The (01-15) surface of NbMo2C2 (space group R-3m) was studied in r2SCAN meta-GGA, where its surface energy equals 1.70 J/m^2.